formula  space group  system  theory  remark  result
Cu3NbTe2S2  Cmm2  -  r2SCAN meta-GGA  -  static dielectric constant 8.0
HfSeS  P3m1  -  r2SCAN + SOC  The undoped crystal's own electrons and holes change the coefficient by 10 μV/K or more up to 10¹⁸ per cm³ at 900 K, and the second set's often at heavier doping and lower temperature too. Those values hang on the gap, and on giving electrons and holes the same relaxation time. r2SCAN usually makes a gap too narrow. HSE06 gives these bands a gap of 1.28 eV  S (undoped, 600 K) 43 μV/K; S (undoped, 900 K) -22 μV/K
Au<sub>5</sub>Co  P4/mmm  -  r2SCAN meta-GGA  -  modulus of rigidity 23.7 GPa; tensile modulus 67.6 GPa; Poisson's ratio 0.43; D<sub>calc</sub> 17.4 g/cm³; inverse volume compressibility 151 GPa; elastic anisotropy (universal index) 1.0
NbLaCa<sub>2</sub>O<sub>6</sub>  R3  -  MACE-MPA-0 (machine-learned potential)  -  lowest zone-center optical phonon frequency (negative if imaginary) 124.2 cm⁻¹
sodium manganese silicate  Pc  -  HSE06 hybrid DFT  -  calculated direct band gap 4.05 eV
PtNiGe<sub>2</sub>  P2<sub>1</sub>/m  -  r2SCAN meta-GGA  -  ε<sub>2</sub>^inter(3 eV) 16; ε<sub>2</sub>^inter(5 eV) 11
CdSiP2  I-42d  -  DFT (PBEsol)  -  highest zone-centre mode frequency (LO/TO splitting included) 496 cm⁻¹
80ZnO–20HfO<sub>2</sub> glass (mol%)  -  -  r2SCAN with HSE06's shift  a learned potential made the glass  n at 633 nm 2.025
cesium manganese bromide  P6<sub>3</sub>/mmc  (0001)-plane biaxial strain: +2%, cell clamped out of plane  HSE06 hybrid DFT  not the ground state  m<sub>e</sub>* 1.13 m_e
MgBaO<sub>2</sub>  P4/nmm  electrons in the conduction band  HSE06 + SOC  -  maximum power factor per unit relaxation time (PF/τ) at 300 K 3.3 ×10¹⁰ W/(m K² s); maximum power factor per unit relaxation time (PF/τ) at 600 K 9.3 ×10¹⁰ W/(m K² s); maximum power factor per unit relaxation time (PF/τ) at 900 K 17 ×10¹⁰ W/(m K² s)
Mn<sub>3</sub>NaI<sub>8</sub>  R-3m  -  r2SCAN+U+rVV10  -  μ_Mn 4.56 μ_B
TiSc<sub>2</sub>O<sub>5</sub>  Cmc2<sub>1</sub>  -  r2SCAN meta-GGA  -  Frohlich mass (hole) 2.1 m_e; m<sub>e</sub>* (Fröhlich model) 4.5 m_e